Computed values

copper bismuth oxide (Bi$_{2}$CuO$_{4}$) (space group P4/ncc) was studied in r2SCAN meta-GGA, where its mean electron effective mass equals 4.90 m_e.